compound, space group, case, method, remark, ⟨v_F⟩ [10⁵ m/s]
VPt3, Pm-3m, -1% uniaxial strain along [111], r2SCAN, doubtful, 2.944
NbAu, "Pmma, orthorhombic", -, LDA, doubtful, 4.199
In2Si, Fm-3m, -, SCAN, -, 9.046
TiAl, "P21/m, monoclinic", -, r²SCAN+rVV10+SOC, doubtful, 2.367